Simulation summary

| compound | case | method | remark | binding energy (positive if they attract) (C_Al(-3) + Si_Al(-1) → C_Al–Si_Al(-4)) [eV] |
|---|---|---|---|---|
| sapphire (Al₂O₃) | C(Al)-Si(Al) complex | r2SCAN | C_Al–Si_Al(-4) can rearrange into a lower defect; C_Al–Si_Al(-4) has rearranged away from the named sites; the host may rearrange around C_Al–Si_Al(-4); C_Al–Si_Al(-4) may not be converged; the host may rearrange around C_Al(-3) | 2.90 |